First-principles data

monoclinic Ca3Ni2Si4O14 in #15 | r²SCAN+U | nickel 3d occupation number per atom 8.0 | centroid of the occupied Ni 3d PDOS (E_VBM = 0) -3.27 eV | silicon 3p occupation number per atom 0.9 | centroid of the occupied Si 3p PDOS (E_VBM = 0) -5.29 eV | oxygen 2p occupation number per atom 5.2 | centroid of the occupied O 2p PDOS (E_VBM = 0) -3.43 eV